First-principles data

CdZnTe2 (space group Cm) by r2SCAN+rVV10 and r2SCAN -> elastic constant (C44) 22.3 GPa, elastic constant (C55) 19.2 GPa, elastic constant (C66) 13.7 GPa, elastic constant (C15) 2.2 GPa, elastic constant (C25) 5.2 GPa, elastic constant (C35) -7.7 GPa
La1 S3 Sb1 (space group Pnma) by r²SCAN -> distance to the next valence band 0.00 eV
Cs1 O8 P1 Sb2 (space group C2/m) by r²SCAN -> bulk over shear modulus 1.71, longitudinal sound speed 5.73 km/s, transverse sound speed 3.29 km/s, mean sound speed 3.65 km/s, Debye temperature 429 K, minimum lattice thermal conductivity 1.1 W/(m K)
Mo-Rh-Ni compound Mo₇RhNi₂ (space group P3m1), fixed Ru₇RhNi₂ cell by GGA-PBEsol -> mean distance to the nearest neighbour 2.544 Å, mean distance from the Mo site to its 12 nearest neighbours 2.649 Å
Au-In-Ga compound AuInGa₂ (space group R3m) by r²SCAN -> width of hyperbolic range 0.00 eV, mean interband ε2 from 800 to 2500 nm 53
Ba-Sr-Ag-Zn compound BaSrAgZn (space group F-43m) by r²SCAN -> interband ε2 (3 eV) 6.7, interband ε2 (5 eV) 3.5
hafnium platinum bismuth antimonide Hf₃Pt₄Bi₂Sb₂ (space group I-42m), holes by r2SCAN + spin-orbit coupling (remark: The undoped crystal's own electrons and holes change the coefficient by 10 μV/K or more up to 10¹⁸ per cm³ at 600 K and up to 10¹⁹ at 900 K, and the second set's often at heavier doping and lower temperature too. Those values, of which some even have their sign reversed, hang on the gap, and on giving electrons and holes the same relaxation time. HSE06 gives these bands a gap of 0.71 eV) -> highest power factor over relaxation time (300 K) 11 ×10¹⁰ W/(m K² s), highest power factor over relaxation time (600 K) 29 ×10¹⁰ W/(m K² s), highest power factor over relaxation time (900 K) 43 ×10¹⁰ W/(m K² s)
C2 K1 Pr3 Te3 (space group C222₁) by r2SCAN+rVV10 -> density 5.43 g/cm³, energy above competing phases 112 meV/atom, states at Fermi level 0.27 per eV per atom